Computed values

Crystal; Symmetry; Method; Remark; Result
YSc₅Al₄; P4/mmm; PBEsol; -; "volume of the conventional unit cell 204.9 Å³; number of atoms in the cell 10"
zirconium silicon sulfide; P4/nmm; PBE0; -; "cell volume V 100.9 Å³; number of atoms in the cell 6"
Na₂AgAs; Cmcm; r2SCAN; -; unit-cell volume (16 atoms) 363.0 Å³
MnZrSnSe₃; Cmcm; r2SCAN+rVV10; -; "volume of the unit cell (24 atoms) 541.7 Å³; volume per atom 22.57 Å³"
gallium phosphide; -; PBEsol; -; "conventional cell volume 160.9 Å³; number of formula units Z 4"
WRh₂Zn; P4/mmm; r2SCAN; -; "volume of the conventional unit cell (4 atoms) 55.96 Å³; volume per atom 13.99 Å³"
Ru₅Al₆; Immm; BEEF-vdW; -; "unit cell volume 321.4 Å³; number of atoms in the cell 22; volume per atom 14.61 Å³"
Li2CoMnF7; C2/m; PBE+U; -; conventional cell volume (44 atoms) 535.0 Å³
BaLaFeO₄; I4mm; r2SCAN; -; "unit-cell volume 206.4 Å³; number of atoms in the cell 14"
vacancy-ordered double perovskite rubidium hexabromopalladate; -; r2SCAN; -; "unit-cell volume 1154 Å³; number of atoms in the cell 36"
YGa₂; P6/mmm; PBEsol; -; "volume of the conventional unit cell 61.06 Å³; number of formula units Z 1; volume per atom 20.35 Å³"
La2InSi2; Immm; LDA; -; "volume of the unit cell 239.4 Å³; number of formula units Z 2; volume per atom 23.94 Å³"
Zr₃TiVAg; I4/mmm; PBEsol; doubtful; unit cell volume (Z = 4) 451.9 Å³
TiVO₃; R-3; PBE; -; "cell volume (hexagonal axes) 310.8 Å³; number of formula units Z 6; volume per atom 10.36 Å³"
Ag₅Cu₃; P4/mmm; HSE06; -; "unit cell volume 124.9 Å³; number of formula units Z 1"
Ag3TeO4F; P-43m; PBEsol; -; "unit cell volume 137.7 Å³; number of atoms in the cell 9"